Compound  Space group  Method  Result
quicklime  -  hybrid DFT (HSE06)  cell volume V 110.5 Å³; number of atoms in the cell 8
Au₂Ga₂SSe₃  P3m1  PBE+D3(BJ)  cell volume 192.8 Å³; number of formula units Z 1
wulfenite (lead(II) molybdate)  I4₁/a  r²SCAN+rVV10  unit-cell volume (24 atoms) 352.6 Å³
Tb₄Zn₅Ge₆  Cmc2₁  DFT (r2SCAN)  unit cell volume (Z = 4) 1220 Å³
MgZnSi₂Sb₄  I4̄  MACE-MPA-0 (machine-learned potential)  unit-cell volume 475.5 Å³; number of formula units Z 2; volume per atom 29.72 Å³
BiSbSTe₂  Pm  PET-OMat-S (machine-learned potential)  unit cell volume 342.4 Å³; number of atoms in the cell 10; volume per atom 34.24 Å³
Gd₂HgPtAl₈Ge₄  C2/m  DFT (PBEsol)  volume of the conventional unit cell 633.3 Å³; number of atoms in the cell 32
Sc₄TaP₄N  Immm  vdW-DF2  unit cell volume (Z = 2) 353.1 Å³; volume per atom 17.65 Å³
TiNb₃Sn₂C₂  P3m1  DFT (r2SCAN)  cell volume V 125.4 Å³; number of formula units Z 1
ammonium chloride  P4/nmm  DFT (PBE)  volume of the conventional unit cell (12 atoms) 133.2 Å³; volume per atom 11.10 Å³
Pd₂PtSn₂  Cmc2₁  DFT (r2SCAN)  volume of the unit cell (Z = 4) 358.9 Å³
Hf2TeSeH2I2  Pm  rVV10  unit cell volume (8 atoms) 178.7 Å³
Ca3Pd6Bi5  Immm  DFT (r2SCAN)  unit cell volume 639.5 Å³; number of formula units Z 2
MoIr₂Cu  I4/mmm  r²SCAN-L  unit cell volume 113.5 Å³; number of formula units Z 2; volume per atom 14.18 Å³
CaLiBi  P4/nmm  PET-OMat-S (machine-learned potential)  volume of the conventional unit cell 161.3 Å³; number of atoms in the cell 6
Cd₂SSe  R3̄m  MACE-MPA-0 (machine-learned potential)  unit cell volume (hexagonal axes) 267.0 Å³; number of formula units Z 3